Simulation summary

Crystal & Space group & Functional & Result \\
\hline
MgSnSe2 & R-3m & r2SCAN shifted to the HSE06 gap & n(0) 3.35; ε$_{inf}$ 11.2; refractive index at a wavelength of 589 nm 4.16; long-wavelength Δn 0.221; optical birefringence at 589 nm 0.141; direct absorption onset at α = 1 μm⁻¹ 1.55 eV \\
FrCsAgInCl6 & F-43m & r2SCAN & average high-frequency dielectric constant 3.407; direction-averaged n(0) 1.846; birefringence Δn (n$_e$ − n$_o$) 0.000 \\
triclinic C$_{11}$H$_{14}$N$_2$OS & P-1 & r2SCAN+rVV10 & calculated E$_g$^dir 3.26 eV \\
rhombohedral Ag$_3$CaF$_{12}$ & R-3c & HSE06 & calculated bandgap energy 0.0 eV \\